crystal, space group, method, remark, result
CuAu-type PtNi, -, vdW-DF, -, unit cell volume 28.07 Å³; number of atoms in the cell 2
LiSrBa, I4mm, DFT-PBEsol, -, volume of the unit cell 264.0 Å³; number of atoms in the cell 6
Pb2Sn2HgS5, Cm, r2SCANh, -, volume of the conventional unit cell 517.9 Å³; number of formula units Z 2; volume per atom 25.89 Å³
SbAl₃As₄, P-43m, GFN1-xTB (tight binding), -, unit-cell volume (8 atoms) 189.8 Å³
SnCu₂SeS₂, Cmc2₁, DFT (r2SCAN), -, unit cell volume 505.0 Å³; number of formula units Z 4
Co₃LuPu₄, I4/mcm, SevenNet-0 (machine-learned potential), doubtful: it relaxed to a cell whose proportions differ from the given one's by over 8%, cell volume 637.1 Å³; number of atoms in the cell 32
Mo₂TiScC₄, P-3m1, DFT-PBEsol, -, volume of the unit cell (8 atoms) 82.72 Å³
Ru₃Nb, P6₃/mmc, HISS+SOC, -, unit cell volume 113.1 Å³; number of atoms in the cell 8
BeKP, P4/nmm, hybrid DFT (HSE06), -, unit-cell volume 119.7 Å³; number of atoms in the cell 6; volume per atom 19.95 Å³
Li₃P₂O₂N₃, Cmc2₁, DFT (r2SCAN), -, unit cell volume (40 atoms) 379.2 Å³; volume per atom 9.480 Å³
LuFeSi, Pnma, PET-OMat-S (machine-learned potential), -, unit cell volume (Z = 4) 190.1 Å³
CuRuSeTe, R3m, PET-OMat-S (machine-learned potential), -, "unit cell volume (hexagonal axes, 12 atoms) 227.8 Å³; volume per atom 18.99 Å³"
PbSrH₂O₂ClBr, P3m1, DFT-PBEsol, -, volume of the unit cell 151.2 Å³; number of formula units Z 1; volume per atom 18.90 Å³
OsLuO₄, P-1, DFT (r2SCAN), -, unit cell volume (Z = 4) 283.2 Å³; volume per atom 11.80 Å³
NaB₂F₇, C2/c, r2SCAN+rVV10, -, cell volume 533.6 Å³; number of atoms in the cell 40; volume per atom 13.34 Å³
cubic AlLaO₃, Pm-3m, MACE-MPA-0 (machine-learned potential), -, cell volume V (5 atoms) 55.51 Å³